First-principles data

According to PBE, Bi2Au2Cs in I4/mmm, #139 has a magnetic moment of 0.00 μB/formula unit. According to PBEsol, B2 BePd has a magnetic moment of 0.00 μB per formula unit. According to r²SCAN, Ni2CaAsN in Cmcm, #63 has a total magnetic moment of 0.00 μB/formula unit. According to r²SCAN, Hf2ZnS4 in Fd-3m, #227 has a total magnetic moment per formula unit of 0.00 μB. According to r²SCAN, LiSiSb in F-43m, #216 has a net magnetic moment of 0.00 μB per formula unit. According to r²SCAN, NiBaC2 in Amm2, #38 has a magnetic moment of 0.00 μB per formula unit. According to PBEsol+SOC, Mn2GeS4 in I-42m, #121 has a magnetic moment per formula unit of 0.00 μB. According to r2SCAN+D3, Bi2RhS4Br in C2/m has a magnetic moment of 0.00 μB/formula unit. At the r²SCAN level, Hf4Lu2SrS12 in P-31m, #162 shows a total spin moment of 0.00 μB/formula unit. At the r2SCAN+rVV10 level, LiGeBO4 in R-3, #148 shows a net moment per formula unit of 0.00 μB. According to r2SCANh, Ti16CaSr7Ba8O48 in I4/mmm, #139 has a net magnetic moment of 0.00 μB per formula unit. At the optB86b-vdW level, Sc2BC2 in I4/mmm, #139 shows a total spin moment of 0.00 μB/formula unit. According to r2SCAN+rVV10, Ni6Cs4Sb3As3 in P-6m2, #187 has a total magnetic moment of 0.00 μB/formula unit. At the r²SCAN level, breathing pyrochlore Cr4InLiS8 shows a total spin moment of 12.00 μB per formula unit. At the HSE06 level, CuYSrTe3 in Cmcm, #63 shows a net magnetic moment of 0.00 μB per formula unit. At the HSE06 level, AlGd3C in Pm-3m, #221 (remark: other calculations of this phase find no net moment) shows a total magnetic moment per formula unit of 21.22 μB. At the r²SCAN level, Cu2RbSi in P63/mmc, #194 shows a net moment of 0.00 μB/formula unit. At the r2SCAN+rVV10 level, PdSb4O6 in Fd-3m, #227 shows a total magnetic moment of 0.00 μB/formula unit. At the HSE03 level, MnMoCr2O8 in Cm, #8 (remark: another spin order may be lower) shows a magnetic moment of 9.0 μB per formula unit. At the HSE06 level, Ti2EuSrO6 in I-42m, #121 (remark: another spin order may be lower) shows a net magnetic moment of 7.0 μB per formula unit. At the HSE06 level, TiDyO3Cl in C2/m, #12 (remark: 4f moments left out) shows a net moment of 0.00 μB/formula unit. At the r²SCAN level, La3Ca2Ge5 in Cmcm, #63 (remark: the magnetic order is undecided) shows a magnetic moment of 0.18 μB per formula unit. At the r²SCAN level, Ce2ZnZr5N10 in Cm shows a total spin moment of 0.00 μB/formula unit. According to r²SCAN, LiGe3SbTe5 in Cm, #8 has a magnetic moment per formula unit of 0.00 μB.